{"formula": "Ti2Co3Al3", "sg": "P4mm", "xc": "DFT-r2SCAN", "N(E) within ~0.4 eV of E_F [states/eV per atom]": 0.577}
{"formula": "Sc6Co3RuNi2", "sg": "#107", "xc": "DFT (LDA)", "N(E) within ~0.4 eV of E_F [states/eV per atom]": 0.594, "spin polarisation in the vicinity of the Fermi level [%]": 0.50, "largest local spin magnetic moment μ_spin [μB]": 0.079}
{"formula": "Hf2NiP", "sg": "#2", "case": "As dopant on a P site (AsP), 1 out of 8", "xc": "DFT-HSE06", "N(E) within ~0.4 eV of E_F [states/eV per atom]": 0.421}
{"formula": "Sc2FeAu", "sg": "P4/mmm", "case": "neutral Fe vacancy, 32-atom cell", "xc": "r2SCAN+rVV10", "N(E) within ~0.4 eV of E_F [states/eV per atom]": 0.514}